First-principles data

r2SCAN run on Mn6AlSi [P4/mmm] finished: magnetisation = 0.021 T, spin polarisation at Fermi level = -15 %
r2SCAN run on Nb2RuPdSn2 [I-42d] finished: shear modulus = 65.0 GPa, Young's modulus = 172 GPa, Poisson ratio = 0.32, density = 8.80 g/cm³, hydrostatic bulk modulus = 161 GPa, universal anisotropy index = 0.02
r2SCAN run on FeNiIrZn [I-4m2] finished: unscreened plasma energy of free electrons = 5.46 eV, least unscreened plasma energy over polarisations = 4.50 eV, lowest plasmon = 14.03 eV, sunlight absorbed by an opaque piece = 39 %, daylight through a 10 nm film = 15 %, width of hyperbolic range = 0.00 eV
r²SCAN+rVV10 run on Ba2Y3Te6 [C2/m] finished: shear modulus = 21.8 GPa, Young's modulus = 54.9 GPa, Poisson ratio = 0.26, density = 5.32 g/cm³, hydrostatic bulk modulus = 37.9 GPa, universal anisotropy index = 1.4